When a self-trapped hole polaron in Nb<sub>2</sub>NiRuSn<sub>2</sub> (I-42d) is calculated with r²SCAN (remark: no self-trapped carrier was found), the trapping energy is 0.00 eV.

When a self-trapped hole polaron in inverse spinel Zn<sub>2</sub>SnO<sub>4</sub> (Imma) is calculated with r²SCAN, the trapping energy is 0.28 eV, the level above valence band is 0.95 eV, the distortion energy is 0.67 eV and the hopping barrier is 0.05 eV.